Computed values

With r²SCAN, we obtain for tetragonal LaNiCuSi$_2$ [I-4m2, No. 119] a cell volume (10 atoms) of 166.1 Å³ and a volume per atom of 16.61 Å³.

With GGA-PBEsol, we obtain for monoclinic Ge$_2$Se$_3$S [C2, No. 5] a cell volume V of 312.1 Å³ and a number of formula units Z of 2.

Calculations on trigonal InGaAs$_2$ [P3m1, No. 156] with vdW-DF2 yield a unit cell volume of 117.9 Å³ and a number of formula units Z of 1.

Calculations on CuZnVO4 [Imma] with r²SCAN+U yield a conventional cell volume of 294.8 Å³, a number of atoms in the cell of 28 and a volume per atom of 10.53 Å³.

Calculations on MnP-type platinum monogermanide with vdW-DF2 yield a cell volume V of 153.2 Å³ and a number of formula units Z of 4.

With HSE, we obtain for cubic ScAgCuCd [F-43m, No. 216] a cell volume (Z = 4) of 286.9 Å³.

With SevenNet-0 (machine-learned potential), we obtain for rhombohedral LaYO$_2$F$_2$ [R3m, No. 160] a unit cell volume (hexagonal axes) of 267.3 Å³ and a number of atoms in the cell of 18.

Calculations on LuRbO2 [R-3m] with MACE-MPA-0 (machine-learned potential) yield a volume of the conventional unit cell (hexagonal axes, 12 atoms) of 223.6 Å³ and a volume per atom of 18.64 Å³.

With MACE-MPA-0 (machine-learned potential), we obtain for Zn2CdSSe2 [P1] a cell volume V of 294.0 Å³, a number of formula units Z of 2 and a volume per atom of 24.50 Å³.

With r²SCAN, we obtain for spinel zinc gallate a conventional cell volume of 580.7 Å³, a number of atoms in the cell of 56 and a volume per atom of 10.37 Å³.

With r²SCAN, we obtain for NpAuGa [P63/mmc] a unit cell volume of 130.9 Å³ and a number of formula units Z of 2.

With r²SCAN, we obtain for tetragonal Mg$_3$VRh$_4$ [P4/mmm, No. 123] a unit-cell volume of 115.3 Å³ and a number of atoms in the cell of 8.

With r²SCAN+U, we obtain for triclinic Ti$_5$O$_8$ [P1, No. 1] a cell volume (13 atoms) of 145.3 Å³.

With GGA-PBEsol, we obtain for hexagonal CrRu$_3$B$_8$ [P-6m2, No. 187] a volume of the conventional unit cell (12 atoms) of 102.4 Å³.

Calculations on tetragonal RuGe$_2$ [P4/mmm, No. 123] with OFR2 yield a unit cell volume (Z = 1) of 47.94 Å³.

Calculations on CaCdOTe [P63mc] with r²SCAN yield a unit cell volume of 190.2 Å³ and a number of formula units Z of 2.

Calculations on ZnPb3 [I4/mmm] with r²SCAN yield a unit cell volume of 222.6 Å³ and a number of atoms in the cell of 8.

Calculations on hexagonal cesium hydrogen difluoride (CsHF$_2$) [P6$_3$/mmc, No. 194] with GGA-PBEsol yield a unit cell volume of 183.4 Å³ and a number of atoms in the cell of 8.

Calculations on orthorhombic titanium monosilicide (TiSi) [Cmmm, No. 65] with GGA-PBE yield a unit cell volume (4 atoms) of 58.36 Å³.

With r²SCAN0, we obtain for monoclinic Ba$_2$GaSe$_4$ [P2$_1$/c, No. 14] a conventional cell volume (Z = 8) of 1733 Å³.

With EAM (force field), we obtain for rhombohedral CoNi$_2$Cu$_2$ [R3m, No. 160] a unit cell volume (hexagonal axes) of 169.3 Å³ and a number of formula units Z of 3.

With GGA-PBE, we obtain for tetragonal YAu$_6$In [P4/mmm, No. 123] a cell volume V of 157.2 Å³ and a number of formula units Z of 1.

With LDA, we obtain for HAlSe2 [Cm] a unit cell volume (8 atoms) of 150.4 Å³.

Calculations on orthorhombic BaCa$_2$RuO$_5$ [Immm, No. 71] with r²SCAN yield a conventional cell volume of 250.0 Å³ and a number of formula units Z of 2.